First-principles data

compound & case & functional & remark & result \\
\hline
a-Si$_2$N$_2$O & indium substitutional on silicon (InSi) & hybrid DFT (HSE06) & this method missed its lab check in oxides; a learned potential made the glass & standard deviation over sites of the vertical charge transition level above the VBM, charge 0 to -1 0.49 eV \\
a-Sc$_2$O$_3$ & gallium substitutional on scandium (GaSc) & hybrid DFT (HSE06) & this method missed its lab check; a learned potential made the glass; only 3 of 6 sites gave a value & standard deviation over sites of the vertical charge transition level above the VBM, charge -1 to -2 0.22 eV \\
a-ZrO$_2$ & bromine interstitial ($\mathrm{Br_{i}}$) & hybrid DFT (HSE06) & this method missed its lab check; a learned potential made the glass; only 3 of 6 sites gave a value & standard deviation over sites of the vertical charge transition level above the VBM, charge +1 to 0 0.20 eV \\
a-Zr$_2$Al$_2$O$_7$ & nitrogen interstitial ($\mathrm{N_{i}}$) & hybrid DFT (HSE06) & this method missed its lab check; a learned potential made the glass; only 2 of 6 sites gave a value & standard deviation over sites of the vertical charge transition level above the VBM, charge +1 to 0 0.15 eV \\
a-InGaZnO$_4$ & copper substitutional on indium (CuIn) & hybrid DFT (HSE06) & this method missed its lab check; a learned potential made the glass & standard deviation over sites of the vertical charge transition level above the VBM, charge 0 to -1 0.37 eV; standard deviation over sites of the vertical charge transition level above the VBM, charge -1 to 0 0.12 eV; standard deviation over sites of the vertical charge transition level above the VBM, charge -2 to -1 0.53 eV \\
a-La$_2$Si$_2$O$_7$ & hydrogen interstitial ($\mathrm{H_{i}}$) & hybrid DFT (HSE06) & this method missed its lab check; a learned potential made the glass; only 3 of 6 sites gave a value & standard deviation over sites of the vertical charge transition level above the VBM, charge 0 to +1 0.91 eV \\
amorphous SiO2 & interstitial Fe & hybrid DFT (HSE06) & this method missed its lab check; a learned potential made the glass; HSE06 spreads holes too much in silica & standard deviation over sites of the vertical charge transition level above the VBM, charge +2 to +1 0.25 eV; standard deviation over sites of the vertical charge transition level above the VBM, charge +1 to +2 0.92 eV; standard deviation over sites of the vertical charge transition level above the VBM, charge +1 to 0 0.71 eV; standard deviation over sites of the vertical charge transition level above the VBM, charge 0 to +1 0.88 eV \\
amorphous SnO2 & Mo on Sn's site & hybrid DFT (HSE06) & this method missed its lab check; a learned potential made the glass & standard deviation over sites of the vertical charge transition level above the VBM, charge +1 to +2 0.31 eV; standard deviation over sites of the vertical charge transition level above the VBM, charge 0 to +1 0.19 eV \\
a-SiN$_{1.333}$ & antimony substitutional on silicon (SbSi) & hybrid DFT (HSE06) & this method missed its lab check in oxides; a learned potential made the glass & standard deviation over sites of the vertical charge transition level above the VBM, charge +1 to 0 0.89 eV; standard deviation over sites of the vertical charge transition level above the VBM, charge 0 to +1 0.38 eV; standard deviation over sites of the vertical charge transition level above the VBM, charge 0 to -1 0.66 eV; standard deviation over sites of the vertical charge transition level above the VBM, charge -1 to 0 0.14 eV \\
amorphous Ta2O5 & Bi on Ta's site & hybrid DFT (HSE06) & this method missed its lab check; a learned potential made the glass & standard deviation over sites of the vertical charge transition level above the VBM, charge -1 to -2 0.79 eV; standard deviation over sites of the vertical charge transition level above the VBM, charge -2 to -1 0.13 eV \\
a-TeO$_2$ & sulfur substitutional on oxygen (SO) & hybrid DFT (HSE06) & this method missed its lab check; a learned potential made the glass; often inside a band & standard deviation over sites of the vertical charge transition level above the VBM, charge 0 to +1 0.13 eV \\
amorphous Si4O5N2 & Ni on Si's site & hybrid DFT (HSE06) & this method missed its lab check in oxides; a learned potential made the glass; HSE06 spreads holes too much in silica & standard deviation over sites of the vertical charge transition level above the VBM, charge 0 to -1 0.71 eV; standard deviation over sites of the vertical charge transition level above the VBM, charge -1 to -2 0.55 eV; standard deviation over sites of the vertical charge transition level above the VBM, charge -2 to -1 0.48 eV \\
a-GeO$_2$ & oxygen interstitial ($\mathrm{O_{i}}$) & hybrid DFT (HSE06) & this method missed its lab check; a learned potential made the glass; only 3 of 6 sites gave a value & standard deviation over sites of the vertical charge transition level above the VBM, charge 0 to +1 0.16 eV \\
a-HfO$_2$ & hydrogen substitutional on oxygen (HO) & hybrid DFT (HSE06) & this method missed its lab check; a learned potential made the glass & standard deviation over sites of the vertical charge transition level above the VBM, charge 0 to +1 0.27 eV \\
amorphous LaAlO3 & Y on La's site & hybrid DFT (HSE06) & this method missed its lab check; a learned potential made the glass; only 2 of 6 sites gave a value & standard deviation over sites of the vertical charge transition level above the VBM, charge +1 to 0 0.74 eV \\